Computed values

Within HSE06 hybrid DFT, TiVO4 (Cm) is found to have a volume of the unit cell (12 atoms) of 133.9 Å³ and a volume per atom of 11.16 Å³.
Sn3SeSTe (C2/c) was studied in DFT (PBEsol), where its volume of the unit cell equals 649.0 Å³ and its number of atoms in the cell equals 24.
Within PET-OMat-S (machine-learned potential), AgSb3 (R-3m) is found to have a volume of the unit cell (hexagonal axes) of 321.0 Å³ and a number of formula units Z of 3.
rock-salt lanthanum monosulfide (Fm-3m) was studied in PBE+D3, where its volume of the unit cell (8 atoms) equals 199.9 Å³.